Rb2GaPu3O12 (C2/m)
functional: r²SCAN shifted to the HSE06 gap
theoretical onset above band gap: 0.00 eV
onset of direct absorption at 10 per μm: 2.53 eV
direct absorption at 589 nm: 0.00 per μm
efficiency of an ideal solar cell 0.5 μm thick by direct absorption: 13.0 %

trigonal potassium thallium rhenium bromide (KTlReBr6) (P-31c, No. 163)
functional: r²SCAN+rVV10 shifted to the HSE06 gap
theoretical onset above band gap: 0.05 eV
onset of direct absorption at 10 per μm: 2.91 eV
direct absorption at 589 nm: 0.00 per μm
efficiency of an ideal solar cell 0.5 μm thick by direct absorption: 7.7 %